DFT results

titanite-type CaAlSiO₄F; DFT-r2SCAN; Ca-site V_zz 5.39 ×10²¹ V/m²; EFG asymmetry (Ca) 0.08; size of the Ca NMR quadrupolar coupling C_Q 5.32 MHz; highest nuclear quadrupole resonance frequency of calcium 1.14 MHz; Al-site V_zz 2.26 ×10²¹ V/m²; EFG asymmetry (Al) 0.45
Sc₃SeS₂ (Immm); DFT-r2SCAN; mean atomic volume 18.6 Å3/atom
Cr₄SnSe₈ (F4̄3m); DFT-r2SCAN; shortest Cr–Se bond length 2.48 angstrom; shortest Sn–Se bond length 2.57 angstrom
NdTaO₄ (P2/c); DFT-r2SCAN; elastic modulus c44 70.7 GPa; elastic modulus c55 71.9 GPa; elastic modulus c66 71.3 GPa; elastic modulus c15 18.5 GPa; elastic modulus c25 -11.5 GPa; elastic modulus c35 9.3 GPa